* Hf1 Ru3 Sc2 Si3 in Amm2, No. 38: r2SCAN meta-GGA saturation magnetization 0.009 T, spin polarisation at the Fermi level 5 %
* Ga1 Rh2 Zr1 in Fm-3m, No. 225: r2SCAN meta-GGA saturation magnetization 0.056 T, spin polarisation at the Fermi level 23 %
* Rb6Cu2O5 in Cm: r2SCAN meta-GGA saturation magnetization 0.082 T
* Sc3Se2 in R-3m: r2SCAN meta-GGA saturation magnetization 0.083 T, spin polarisation at the Fermi level -23 %
* Br6 Na2 U1 in P-3m1, No. 164: r2SCAN+U saturation magnetization 0.078 T
* Mg1 Ni3 Si2 in P6/mmm, No. 191: r2SCAN meta-GGA saturation magnetization 0.034 T, spin polarisation at the Fermi level -19 %
* Ti4V(PO4)6 in R-3: r2SCAN+U saturation magnetization 0.079 T
* Ge3 Ni4 Ru1 Y2 in P-4m2, No. 115: r2SCAN meta-GGA saturation magnetization 0.13 T, spin polarisation at the Fermi level 15 %
* Co3 Ga1 Gd3 in Cmcm, No. 63: r2SCAN meta-GGA saturation magnetization 1.59 T, spin polarisation at the Fermi level 8 %
* Fe3 Mn1 in Pmm2, No. 25: r2SCAN meta-GGA saturation magnetization 2.75 T, spin polarisation at the Fermi level -55 %
* Mo1 O6 Pa1 Pu1 in P-31c, No. 163: r2SCAN meta-GGA saturation magnetization 0.63 T
* F7 Fe2 Ra1 in P-1, No. 2: r2SCAN+U saturation magnetization 0.083 T